{"compound": "BaSrLa2Co4O10", "space_group": "I4/mmm", "method": "DFT-PBEsol", "remark": "another spin order may be lower", "magnetic moment [μB/formula unit]": 6.94}
{"compound": "barium manganite (BaMnO₃)", "space_group": "P6₃mc, No. 186", "method": "r2SCAN+D3", "remark": "in its own antiferromagnetic order", "magnetic moment [μB/formula unit]": 0.00}
{"compound": "calcium perchlorate (Ca(ClO₄)₂)", "space_group": "Fddd, No. 70", "method": "DFT-r2SCAN", "magnetic moment [μB/formula unit]": 0.00}
{"compound": "Mg2Hg4MnZnTe8", "space_group": "I-42m", "method": "DFT-PBEsol", "remark": "another spin order may be lower", "magnetic moment [μB/formula unit]": 5.00}
{"compound": "Mn₂Fe₇Co", "space_group": "P1, No. 1", "method": "DFT-PBEsol", "remark": "another spin order may be lower", "magnetic moment [μB/formula unit]": 18.72}
{"compound": "Sc₁₇RuMo₃O₃₆", "space_group": "P1, No. 1", "method": "DFT-r2SCAN", "magnetic moment [μB/formula unit]": 5.00}
{"compound": "copper selenite (CuSeO₃)", "space_group": "P4/nmm, No. 129", "method": "r2SCAN+rVV10", "magnetic moment [μB/formula unit]": 0.00}
{"compound": "TmNi2B2C", "space_group": "I4/mmm", "method": "HSE06+D3", "remark": "4f moments left out", "magnetic moment [μB/formula unit]": 0.00}
{"compound": "Hf₆Fe₅Rh", "space_group": "Immm, No. 71", "method": "DFT-r2SCAN", "magnetic moment [μB/formula unit]": 0.00}
{"compound": "KCu₅Te₄", "space_group": "I4mm, No. 107", "method": "r2SCAN+rVV10", "magnetic moment [μB/formula unit]": 0.00}
{"compound": "LaY₃Se₄", "space_group": "R3̄m, No. 166", "method": "r2SCAN+rVV10", "magnetic moment [μB/formula unit]": 0.00}
{"compound": "Sc₃Pb", "space_group": "Pm3̄m, No. 221", "method": "DFT-PBE", "magnetic moment [μB/formula unit]": 2.21}